First-principles data

- Nb7Ta5 (Cmmm, no. 65): DFT-r2SCAN unit cell volume (Z = 2) 432.5 Å³
- Ca2LaN (P4/nmm): DFT-r2SCAN unit cell volume 233.6 Å³, number of formula units Z 2
- ZnHg2CdTe3S (Pm, no. 6): DFT-PBEsol unit cell volume 242.0 Å³, number of formula units Z 1
- SiGeO4 (F-43m, no. 216): rigid-ion Morse (force field) unit cell volume (24 atoms) 452.7 Å³, volume per atom 18.86 Å³
- In2NiY (Cmcm, no. 63): DFT-PBE unit cell volume (Z = 4) 336.8 Å³
- AlV3C2 (P63/mmc, no. 194): DFT-r2SCAN unit cell volume (12 atoms) 130.4 Å³, volume per atom 10.87 Å³
- In3Pd2CuY3 (P-6, no. 174): DFT-r2SCAN unit cell volume 193.7 Å³, number of formula units Z 1, volume per atom 21.52 Å³
- Ga2InN2Sb (I-4m2, no. 119): DFT-PBEsol unit cell volume 211.9 Å³, number of atoms in the cell 12, volume per atom 17.66 Å³
- Pb2SnSiCGe3 (Amm2, no. 38): DFT-r2SCAN unit cell volume 395.2 Å³, number of atoms in the cell 16, volume per atom 24.70 Å³
- TaVNi4 (P4/mmm): DFT-r2SCAN unit cell volume 72.84 Å³, number of atoms in the cell 6
- Ni4Pd4Fe (I4/mmm, no. 139): PET-OMat-S (machine-learned potential) unit cell volume (Z = 2) 235.2 Å³, volume per atom 13.07 Å³
- In2AlCu3O6 (C2/m, no. 12): DFT-PBEsol unit cell volume (24 atoms) 296.2 Å³
- Mg2Ge3 (Pnnm): DFT-PBEsol unit cell volume (Z = 2) 204.8 Å³
- Tl2PdF6 (Fm-3m, no. 225): DFT-r2SCAN unit cell volume 624.0 Å³, number of formula units Z 4
- CoCs3O3 (P21/c, no. 14): PBE+U unit cell volume 718.8 Å³, number of formula units Z 4
- Mo4Si3Ge (C2/m, no. 12): PET-MAD-S 1.6 (machine-learned potential) unit cell volume (16 atoms) 236.8 Å³
- SrInSiH (P3m1): MACE-MPA-0 (machine-learned potential) unit cell volume (4 atoms) 83.99 Å³, volume per atom 21.00 Å³
- IrRhCuSi (F-43m): r2SCAN+SOC unit cell volume (Z = 4) 201.3 Å³
- Al2GaInP4 (P-42m, no. 111): PET-OMat-S+D3(BJ) (machine-learned potential) unit cell volume 171.5 Å³, number of atoms in the cell 8
- Pd2ZrBaSb2 (P-3m1, no. 164): DFT-r2SCAN unit cell volume 149.7 Å³, number of atoms in the cell 6
- ZnBe2Se3 (Cc, no. 9): PET-OMAD-S (machine-learned potential) unit cell volume (24 atoms) 445.0 Å³
- Bi2ZnSr3O9 (P-3m1, no. 164): SevenNet-0 (machine-learned potential) unit cell volume 221.6 Å³, number of atoms in the cell 15
- KO3Br (P21/m, no. 11): PET-MAD-S 1.6 (machine-learned potential) unit cell volume 183.9 Å³, number of formula units Z 2
- KCdTl (Imma): DFT-r2SCAN unit cell volume 375.7 Å³, number of formula units Z 4
- HfTi2SrO6 (R32, no. 155): SevenNet-l3i5 (machine-learned potential) unit cell volume (hexagonal axes, 30 atoms) 354.5 Å³
- tantalum disilicide (Pnma, no. 62): DFT-r2SCAN unit cell volume 182.8 Å³, number of formula units Z 4, volume per atom 15.23 Å³
- Ca2BaS3 (P-3m1, no. 164): DFT (LDA) unit cell volume 147.5 Å³, number of formula units Z 1
- C12H6Se6 (C2/c): r2SCAN+D3(BJ) (remark: doubtful: two programs disagree under rVV10) unit cell volume (Z = 4) 1455 Å³, volume per atom 15.16 Å³
- Pd2LaBaP2 (P-3m1, no. 164): PET-OMat-S (machine-learned potential) unit cell volume (Z = 1) 138.4 Å³
- Zn2Hg2CdTe5 (Cm, no. 8): Stillinger-Weber (force field) unit cell volume 630.1 Å³, number of atoms in the cell 20
- Zn5Ag (Cmmm, no. 65): r2SCAN+rVV10 unit cell volume (Z = 2) 172.5 Å³
- GaHg2NaO4 (I-42m, no. 121): HSE12 unit cell volume (16 atoms) 244.5 Å³